First-principles data

We ran vdW-DF2 on KRbH2F4 (I422) and found that its bulk modulus K is 34 GPa.